DFT results

r2SCAN+D3(BJ) predicts that α-O (space group C2/m) (remark: without LO-TO splitting) has an ω_max(Γ) of 1641 cm⁻¹.
r2SCAN+U+rVV10 gives CrOF (space group Cmcm, #63) (remark: without LO-TO splitting) an ω_max(Γ) of 639 cm⁻¹.
PET-OMat-S (machine-learned potential) predicts that CoLiNa2H6 (space group Fm-3m, #225) (remark: without LO-TO splitting) has an ω_max(Γ) of 1860 cm⁻¹.
PET-OMat-S (machine-learned potential) gives In2GeS4 (space group I-4m2) (remark: without LO-TO splitting) an ω_max(Γ) of 301 cm⁻¹.
DFT-PBEsol predicts that In4P2AsSb (space group P-4m2, #115) (remark: without LO-TO splitting) has an ω_max(Γ) of 302 cm⁻¹.
r2SCAN+rVV10 predicts that NH4CN7 (space group P21, #4) (remark: without LO-TO splitting) has an ω_max(Γ) of 3515 cm⁻¹.
SevenNet-l3i5+D3(BJ) (machine-learned potential) gives Cd4GeSiO8 (space group P2/m, #10) (remark: without LO-TO splitting) an ω_max(Γ) of 720 cm⁻¹.
DFT-r2SCAN gives In2PN (space group P3m1, #156) (remark: without LO-TO splitting) an ω_max(Γ) of 545 cm⁻¹.
PET-OMat-S (machine-learned potential) gives Ni2IrNb3 (space group P4/mmm, #123) (remark: without LO-TO splitting) an ω_max(Γ) of 217 cm⁻¹.
DFT-r2SCAN gives GaAuTi (space group F-43m, #216) (remark: without LO-TO splitting) an ω_max(Γ) of 230 cm⁻¹.
HSEsol predicts that PdPtMgSi (space group F-43m, #216) (remark: without LO-TO splitting) has an ω_max(Γ) of 320 cm⁻¹.
PET-OMat-S (machine-learned potential) gives RuMoHf2 (space group P4/mmm, #123) (remark: without LO-TO splitting) an ω_max(Γ) of 191 cm⁻¹.
MACE-MPA-0+D3(BJ) (machine-learned potential) gives Al4Se4BrClI2 (space group P1) (remark: without LO-TO splitting) an ω_max(Γ) of 506 cm⁻¹.
SevenNet-0 (machine-learned potential) predicts that Hg2CdMgSe4 (space group I-42m, #121) (remark: without LO-TO splitting) has an ω_max(Γ) of 240 cm⁻¹.
r2SCAN+U predicts that CaCo2F6 (space group P-31m) (remark: without LO-TO splitting) has an ω_max(Γ) of 463 cm⁻¹.
DFT-PBEsol gives ZnCd4S4Se (space group R3m, #160) (+3.6% biaxial strain in the (0001) plane) (remark: without LO-TO splitting) an ω_max(Γ) of 307 cm⁻¹.
DFT-HSE06 predicts that SnTe3 (space group P4/mmm, #123) (remark: without LO-TO splitting) has an ω_max(Γ) of 142 cm⁻¹.
DFT-r2SCAN predicts that TaZr2C2 (space group C2/c, #15) (remark: without LO-TO splitting) has an ω_max(Γ) of 655 cm⁻¹.
DFT-r2SCAN predicts that TiRhLiO4 (space group Imma, #74) (remark: has imaginary modes; without LO-TO splitting) has an ω_max(Γ) of 613 cm⁻¹.
r2SCAN+rVV10 predicts that SnMgBaSb2 (space group Cmc21, #36) (remark: without LO-TO splitting) has an ω_max(Γ) of 247 cm⁻¹.
PET-OMat-S (machine-learned potential) gives VSr3O4 (space group P2/c, #13) (remark: without LO-TO splitting) an ω_max(Γ) of 457 cm⁻¹.
r2SCAN+rVV10 predicts that Ti3STe5 (space group P3m1, #156) (on the lattice of Zr3STe5) (remark: without LO-TO splitting) has an ω_max(Γ) of 280 cm⁻¹.
HSE06+D3 gives AgBS2 (space group C2/c, #15) (-3% biaxial strain in the (001) plane, other dimensions held) (remark: without LO-TO splitting) an ω_max(Γ) of 866 cm⁻¹.
PET-OMat-S (machine-learned potential) gives Ir4Pt5 (space group I4/mmm) (remark: without LO-TO splitting) an ω_max(Γ) of 165 cm⁻¹.
rigid-ion Morse (force field) gives Zn5NiO6 (space group C2/m) (+4.5% shear strain between [100] and [010]) (remark: without LO-TO splitting) an ω_max(Γ) of 726 cm⁻¹.
DFT-r2SCAN predicts that SnCdK2S4 (space group I-42m, #121) (at 4.5 GPa) (remark: without LO-TO splitting) has an ω_max(Γ) of 373 cm⁻¹.
PET-OMAD-S (machine-learned potential) gives Pb4S2SeTe (space group I-4m2, #119) (remark: without LO-TO splitting) an ω_max(Γ) of 187 cm⁻¹.
PET-OMAD-S (machine-learned potential) predicts that PtMoNb2 (space group Fm-3m, #225) (remark: without LO-TO splitting) has an ω_max(Γ) of 202 cm⁻¹.
DFT-r2SCAN predicts that PbZr3Ba4O12 (space group Im-3m, #229) (+0.8% uniaxial strain along [111]) (remark: without LO-TO splitting) has an ω_max(Γ) of 756 cm⁻¹.
DFT-r2SCAN gives V8N (space group P42/mnm, #136) (remark: without LO-TO splitting) an ω_max(Γ) of 722 cm⁻¹.
r2SCAN+D3(BJ) gives RaAs2O6 (space group P-31m) (remark: without LO-TO splitting) an ω_max(Γ) of 749 cm⁻¹.
r2SCANh gives Ti3Bi2La2O12 (space group Aea2, #41) (remark: without LO-TO splitting) an ω_max(Γ) of 865 cm⁻¹.